DFT results

Task: estimate the r2SCAN+rVV10 result for IrThGe3 (No. 107).
Answer: mean atomic volume 19 A^3/atom

Q: What does r²SCAN give for Cu3CsO4 (No. 123)?
A: The mean atomic volume is 18 A^3/atom.

Task: estimate the r²SCAN result for Bi2CoHf4 (No. 140).
Answer: mean atomic volume 22 A^3/atom

Task: estimate the r²SCAN result for tetragonal BiLaOS2.
Answer: mean atomic volume 23 A^3/atom